{"compound": "CuIn3Sb2Te2", "space_group": "P-4m2", "method": "r²SCAN+rVV10", "bulk modulus [GPa]": 49}
{"compound": "FeIr3Zn2", "space_group": "Cmmm", "method": "r2SCAN", "bulk modulus [GPa]": 240}
{"compound": "monoclinic Sr₂Pd₂TeSeO₁₂", "space_group": "C2", "method": "MACE-MPA-0 (machine-learned potential)", "bulk modulus [GPa]": 89}
{"compound": "rhombohedral KAg₂YCl₆", "space_group": "R-3", "method": "PET-MAD-S 1.6 (machine-learned potential)", "bulk modulus [GPa]": 17}